Q: What does r2SCAN give for CaSi2 [I41/amd]?
A: The conventional cell volume (Z = 4) is 245.3 Å³.

Q: What does r2SCAN give for ferroelectric RDP (H2O4PRb)?
A: The conventional cell volume is 851.2 Å³ and the number of formula units Z is 8.

Q: What does r2SCAN give for MgHfZn2 [Fm-3m]?
A: The conventional cell volume (Z = 4) is 273.9 Å³.

Q: What does r2SCAN give for the rubidium cadmium neptunium oxide Rb4CdNp3O12 [No. 229]?
A: The conventional cell volume (40 atoms) is 632.4 Å³.

Task: estimate the PBEsol result for GdNbO4 [C2/c].
Answer: conventional cell volume 298.3 Å³ and number of atoms in the cell 24

Task: estimate the PBEsol result for intermetallic NbOs [No. 123].
Answer: conventional cell volume 31.52 Å³ and number of formula units Z 1

Q: What does SevenNet-l3i5+D3(BJ) (machine-learned potential) give for In4SSeTe2 [No. 156]?
A: The conventional cell volume is 255.6 Å³, the number of atoms in the cell is 8 and the volume per atom is 31.95 Å³.

Q: What does MACE-MPA-0 (machine-learned potential) give for La2O2Sb [No. 139]?
A: The conventional cell volume is 229.0 Å³ and the number of atoms in the cell is 10.

Task: estimate the r2SCAN result for BaSr2Hg4 [Immm].
Answer: conventional cell volume 462.7 Å³ and number of atoms in the cell 14

Task: estimate the PBEsol result for FePtAl2 [P4/mmm].
Answer: conventional cell volume 50.83 Å³ and number of atoms in the cell 4

Task: estimate the rigid-ion Morse (force field) result for GeO6Si2 [No. 5].
Answer: conventional cell volume 247.3 Å³ and number of atoms in the cell 18

Q: What does rSCAN give for Ba2SrCaO4 [P4/mmm]?
A: The conventional cell volume is 149.3 Å³ and the number of formula units Z is 1.